{"formula": "rhombohedral Ti3TaNb3C7", "sg": "R3m, no. 160", "xc": "PBEsol", "C33 [GPa]": 541.1, "C44 [GPa]": 233.9, "Poisson's ratio ν_H in the Hill approximation": 0.208}
{"formula": "trigonal Lu3As2S", "sg": "P-3m1, no. 164", "xc": "PBEsol", "C33 [GPa]": 150.5, "C44 [GPa]": 84.05, "direction-averaged Drude plasma frequency [eV]": 4.477, "in-plane Drude plasma frequency [eV]": 4.662, "ω_p ∥ c [eV]": 4.081, "product of resistivity and electron mean free path, averaged over directions [10⁻¹⁶ Ω m²]": 20.57}
{"formula": "tetragonal SrCu2O4", "sg": "I41/a, no. 88", "xc": "PBEsol", "C33 [GPa]": 314.6, "C44 [GPa]": 47.78, "Poisson's ratio ν_H in the Hill approximation": 0.332, "speed of sound (longitudinal, polycrystalline) [km s⁻¹]": 5.680, "transverse wave speed c_T in a polycrystalline solid [km s⁻¹]": 2.851, "elastic-constant Debye temperature T_D [K]": 417.4}
{"formula": "tetragonal LuSc2ZnN", "sg": "P4/mmm, no. 123", "xc": "HSE06", "C33 [GPa]": 230.1, "C44 [GPa]": 85.93, "Poisson's ratio ν_H in the Hill approximation": 0.182, "speed of sound (longitudinal, polycrystalline) [km s⁻¹]": 5.906, "transverse wave speed c_T in a polycrystalline solid [km s⁻¹]": 3.682, "elastic-constant Debye temperature T_D [K]": 460.9}